{"compound": "Er1 Gd1 Rb2 S4", "space_group": "P3̄m1", "method": "r²SCAN+rVV10", "net magnetic moment excluding Er 4f moments [μB per formula unit]": 0.00}